Calculated properties

With HSE06+BSE, we obtain for NaScAs2O7 (space group C2) (+2% biaxial strain in the (001) plane, other dimensions held) an exciton binding energy (lowest direct state) of 1.083 eV, a lowest bright exciton energy of 4.575 eV and a refractive index at 589 nm including excitonic effects of 1.883.